Within DFT (PBE), wolframite-type MgWO4 is found to have a cell volume of 135.6 Å³ and a number of atoms in the cell of 12.
tetragonal V3NbC4 (P4/mmm) was studied in MACE-MPA-0 (machine-learned potential), where its cell volume equals 77.47 Å³ and its number of atoms in the cell equals 8.
Mg6SnO8 (Fm-3m) was studied in PET-OMAD-S (machine-learned potential), where its cell volume (Z = 4) equals 626.4 Å³.
Within r2SCAN meta-GGA, Ta30Ir7Cu3 (Pmmm) is found to have a cell volume (Z = 1) of 674.4 Å³.
elpasolite Cs2LiYCl6 (Fm-3m) was studied in PET-OMAD-S+D3(BJ) (machine-learned potential), where its cell volume equals 1053 Å³ and its number of formula units Z equals 4.
Within DFT (PBEsol), rhombohedral AuSbSSe (R3m) is found to have a cell volume (hexagonal axes) of 336.8 Å³ and a number of formula units Z of 3.
Ni4TiSiO8 (F-43m) was studied in r2SCAN meta-GGA, where its cell volume equals 548.5 Å³ and its number of atoms in the cell equals 56.
Co2Ni (Cm) was studied in PET-OMat-S (machine-learned potential), where its cell volume (12 atoms) equals 129.4 Å³.
rhombohedral YSc2Al2As5 (R3m) was studied in MACE-MPA-0 (machine-learned potential), where its cell volume (hexagonal axes, Z = 3) equals 616.8 Å³.
Within PBE0, Cs2GeBr4 (I4/mmm) is found to have a cell volume of 556.3 Å³ and a number of formula units Z of 2.
zinc-blende GaAs (F-43m) was studied in DFT (PBE), where its cell volume (Z = 4) equals 189.9 Å³.
ZrTe2 (R-3m) was studied in r²SCAN+D3(BJ), where its cell volume (hexagonal axes) equals 287.5 Å³ and its number of atoms in the cell equals 9.
cubic Ti3Ge (Pm-3n) was studied in r2SCAN meta-GGA, where its cell volume (Z = 2) equals 127.8 Å³.
Within PET-OMAD-S (machine-learned potential), Ag3Au3In2 (P-6m2) is found to have a cell volume (Z = 1) of 142.3 Å³.
monoclinic Li2C3 (C2/m) was studied in DFT (PBE), where its cell volume equals 192.0 Å³, its number of formula units Z equals 4 and its volume per atom equals 9.600 Å³.
rhombohedral Pb3SnHgTe5 (R3m) was studied in DFT (PBEsol), where its cell volume (hexagonal axes, Z = 3) equals 948.5 Å³.
Within DFT (PBEsol), rhombohedral ZnSn4Se5 (R-3m) is found to have a cell volume (hexagonal axes, 30 atoms) of 739.9 Å³.
orthorhombic Ca3SiO (Imma) was studied in r2SCAN meta-GGA, where its cell volume (Z = 4) equals 414.8 Å³.
Within HSE06 hybrid DFT, orthorhombic Be2CdSe2Te (Cmc21) is found to have a cell volume of 526.7 Å³, a number of formula units Z of 4 and a volume per atom of 21.95 Å³.
rhombohedral CoAg2Cu (R3m) was studied in DFT (PBE), where its cell volume (hexagonal axes) equals 177.6 Å³ and its number of formula units Z equals 3.
Within SevenNet-0 (machine-learned potential), rhombohedral CSiGe2 (R3m) is found to have a cell volume (hexagonal axes, Z = 3) of 195.0 Å³ and a volume per atom of 16.25 Å³.
tetragonal Zn2SSe (P-4m2) was studied in rev-vdW-DF2, where its cell volume equals 86.89 Å³ and its number of formula units Z equals 1.
monoclinic CsK2LaV2O8 (P21/m) was studied in r2SCAN meta-GGA, where its cell volume equals 474.9 Å³ and its number of atoms in the cell equals 28.
Within r²SCAN+D4, monoclinic MoS3Cl (C2) is found to have a cell volume of 411.8 Å³ and a number of formula units Z of 4.
Within r2SCAN meta-GGA, orthorhombic Zn2InAl6As7Te2 (Cmc21) is found to have a cell volume (Z = 4) of 1773 Å³.
tetragonal YCoSi (P4/nmm) was studied in r2SCAN meta-GGA, where its cell volume equals 105.2 Å³, its number of atoms in the cell equals 6 and its volume per atom equals 17.53 Å³.
rhombohedral YPdGe2 (R-3m) was studied in vdW-DF3-opt1, where its cell volume (hexagonal axes, 12 atoms) equals 225.8 Å³.
monoclinic HgCd3S3Te (Cm) was studied in r2SCAN meta-GGA, where its cell volume equals 443.8 Å³, its number of formula units Z equals 2 and its volume per atom equals 27.74 Å³.
Within HSE06 hybrid DFT, beta-RuP4 is found to have a cell volume (15 atoms) of 230.5 Å³.
tetragonal CaAl2 (I41/amd) was studied in DFT (PBEsol), where its cell volume equals 250.7 Å³, its number of atoms in the cell equals 12 and its volume per atom equals 20.89 Å³.
Within WC, LaAuZn (P-6m2) is found to have a cell volume of 67.23 Å³ and a number of atoms in the cell of 3.
trigonal Zr2B3Bi (P-3m1) was studied in r²SCAN+rVV10, where its cell volume equals 175.4 Å³ and its number of formula units Z equals 2.